[DFT (LDA)] Pb2SnS3 (Immm): unit cell volume (12 atoms) = 288.0 Å³